Computed values

Crystal & Space group & Functional & Harmonic heat capacity at 298 K by r2SCAN [J/(mol K)] \\
\hline
Ti$_5$ON$_4$ & R-3m & r2SCAN, harmonic, at constant volume & 189 \\
TlSb(BO$_3$)$_2$ & R-3 & r2SCAN, harmonic, at constant volume & 158 \\